Calculated properties

Task: estimate the DFT (PBE) result for cobalt aluminide [P213].
Answer: cell volume V 97.48 Å³ and number of atoms in the cell 8

Q: What does DFT (PBEsol) give for Cd1 Mg1 Te2 [R3m]?
A: The cell volume V (hexagonal axes) is 405.2 Å³, the number of formula units Z is 3 and the volume per atom is 33.77 Å³.

Q: What does PBE+D3(BJ) give for Br3 Cl1 Ti1 [P2]?
A: The cell volume V is 283.2 Å³, the number of atoms in the cell is 10 and the volume per atom is 28.32 Å³.

Q: What does DFT-LDA give for La1 Sc1 Zn4 [P6/mmm]?
A: The cell volume V is 113.3 Å³ and the number of formula units Z is 1.

Q: What does r2SCAN meta-GGA give for Ag1 Au1 Ir2 Sn8 [I4/mmm]?
A: The cell volume V is 557.9 Å³, the number of formula units Z is 2 and the volume per atom is 23.24 Å³.

Task: estimate the SevenNet-l3i5 (machine-learned potential) result for Ge2 Hf1 O8 Ti1 [Cmmm].
Answer: cell volume V (24 atoms) 257.1 Å³ and volume per atom 10.71 Å³

Task: estimate the r2SCAN+rVV10 result for Cl6 Ga1 K1 Th1 [P-31c].
Answer: cell volume V (Z = 2) 580.7 Å³

Task: estimate the r2SCAN meta-GGA result for Ca1 H4 Sr1 [P21/m].
Answer: cell volume V 159.8 Å³ and number of formula units Z 2

Q: What does r2SCAN meta-GGA give for Dy1 Rh1 Si1 [Pnma]?
A: The cell volume V (Z = 4) is 213.8 Å³.

Task: estimate the AFQMC result for zincblende cadmium(II) sulfide [F-43m].
Answer: cell volume V (Z = 4) 199.2 Å³

Task: estimate the r2SCAN+rVV10 result for Ag3 Mg4 Rh1 [P4/mmm].
Answer: cell volume V (8 atoms) 135.2 Å³ and volume per atom 16.91 Å³

Q: What does DFT (PBEsol) give for PdNiSn4 [P4/mmm]?
A: The cell volume V is 126.8 Å³, the number of atoms in the cell is 6 and the volume per atom is 21.13 Å³.